{"formula": "LuMn4Si3", "sg": "Cmcm, No. 63", "xc": "r2SCAN meta-GGA", "shear modulus μ [GPa]": 82, "modulus of elasticity [GPa]": 195}
{"formula": "CuCdCr4Se8", "sg": "F-43m, No. 216", "xc": "r2SCAN meta-GGA", "shear modulus μ [GPa]": 23.7, "modulus of elasticity [GPa]": 64.3, "ν": 0.36, "density ρ [g cm⁻³]": 5.66, "bulk modulus −V(∂P/∂V) [GPa]": 74.7, "AU": 0.02}
{"formula": "LaMgAuAl2", "sg": "Imm2, No. 44", "xc": "r2SCAN meta-GGA", "shear modulus μ [GPa]": 41.1, "modulus of elasticity [GPa]": 104, "ν": 0.27, "density ρ [g cm⁻³]": 6.22, "bulk modulus −V(∂P/∂V) [GPa]": 76.6, "AU": 0.21}
{"formula": "CoSeO4·H2O", "sg": "C2/c, No. 15", "xc": "r2SCAN+U", "shear modulus μ [GPa]": 23.6, "modulus of elasticity [GPa]": 61.9, "ν": 0.31, "density ρ [g cm⁻³]": 3.80, "bulk modulus −V(∂P/∂V) [GPa]": 50.6, "AU": 1.6}